## CsAlO<sub>2</sub> (cesium aluminate) (Fd-3m)
DFT (r2SCAN) results
volume of the conventional unit cell: 536.6 Å³
number of atoms in the cell: 32

## Ga4PSb3 (P-43m)
revPBE+D3(BJ) results
cell volume (8 atoms): 208.9 Å³
volume per atom: 26.11 Å³

## Ag3Cu2NiSn2 (R3m)
SevenNet-l3i5 (machine-learned potential) results
cell volume (hexagonal axes, 24 atoms): 404.0 Å³

## SmGa<sub>2</sub> (P6/mmm)
r2SCAN+rVV10 results
conventional cell volume (Z = 1): 64.26 Å³

## Sr2CoMoO6 (I4/m)
DFT (PBEsol) results
volume of the conventional unit cell (Z = 2): 239.1 Å³
volume per atom: 11.96 Å³

## Mg5In2Ga (I4/mmm)
PET-OMAD-S (machine-learned potential) results
unit cell volume: 340.6 Å³
number of formula units Z: 2

## tetragonal barium carbide
rVV10 results
unit cell volume (Z = 2): 138.1 Å³

## Sr₄AsBr₅ (C2/m)
DFT (r2SCAN) results
conventional cell volume: 732.4 Å³
number of atoms in the cell: 20

## KAlTiO<sub>4</sub> (P31c)
DFT (r2SCAN) results
volume of the conventional unit cell (14 atoms): 229.2 Å³
volume per atom: 16.37 Å³

## HfZrTiN<sub>3</sub> (P2/m)
PET-MAD-S 1.6 (machine-learned potential) results
unit cell volume: 133.6 Å³
number of formula units Z: 2

## MnFe<sub>2</sub>Pb<sub>3</sub> (Cmmm)
PET-OMat-S (machine-learned potential) results
volume of the conventional unit cell: 242.6 Å³
number of formula units Z: 2

## Ca<sub>2</sub>Fe<sub>2</sub>Ge (C2)
DFT (PBE) results
cell volume V: 412.4 Å³
number of formula units Z: 4

## Ni<sub>6</sub>Cu<sub>2</sub>C (Fm-3m)
PET-OMat-S (machine-learned potential) results
cell volume: 378.1 Å³
number of atoms in the cell: 36
volume per atom: 10.50 Å³

## La<sub>2</sub>ScAlO<sub>6</sub> (P4/mmm)
DFT-LDA results
cell volume V (10 atoms): 116.2 Å³
volume per atom: 11.62 Å³

## CaB3O5(OH) (Pna21)
DFT (r2SCAN) results
cell volume (Z = 4): 411.0 Å³

## Tl<sub>2</sub>SnCl<sub>6</sub> (thallium hexachlorostannate) (Fm-3m)
WC results
unit cell volume: 958.0 Å³
number of atoms in the cell: 36

## NaAg<sub>2</sub>MnCl<sub>6</sub> (P1)
r2SCAN+U results
unit cell volume (Z = 1): 233.8 Å³

## K<sub>3</sub>Na<sub>3</sub>(NO<sub>2</sub>)Br<sub>5</sub> (Cm)
DFT (r2SCAN) results
unit cell volume: 746.5 Å³
number of atoms in the cell: 28
volume per atom: 26.66 Å³

## PbSnF<sub>8</sub> (C2/c)
r2SCAN+rVV10 results
volume of the unit cell: 508.0 Å³
number of formula units Z: 4
volume per atom: 12.70 Å³

## HfV<sub>4</sub>N<sub>5</sub> (I4/m)
LAK results
unit cell volume: 193.7 Å³
number of atoms in the cell: 20

## cubic trivanadium silicide
MACE-MPA-0 (machine-learned potential) results
conventional cell volume (Z = 2): 101.5 Å³

## ordered Zn<sub>2</sub>Sn<sub>0.5</sub>Si<sub>0.5</sub>O<sub>4</sub> (F-43m)
PBE+D3(BJ) results
unit-cell volume: 606.7 Å³
number of atoms in the cell: 56

## HfZrN2 (P3m1)
DFT (PBE) results
cell volume (12 atoms): 143.2 Å³
volume per atom: 11.93 Å³

## ordered Zr<sub>0.5</sub>Ti<sub>0.5</sub>SeHBr (R3m)
r2SCAN+D3(BJ) results
volume of the unit cell (hexagonal axes): 429.5 Å³
number of atoms in the cell: 24